Calculated properties

At the r2SCAN meta-GGA level, the (110) surface plane of Zn2SrCs2Se4 (#12) (d_slab = 12.2 Å) shows a surface ionization potential (IP) of 5.10 eV.
According to r2SCAN meta-GGA, CaAg2SnS4 (I222) has a ratio of bulk modulus to shear modulus of 3.86, a longitudinal wave velocity of 3.13 km/s, a shear sound velocity of 1.37 km/s, a v_m of 1.55 km/s, a θ_D of 160 K and a theoretical minimum κ_L of 0.40 W/m·K.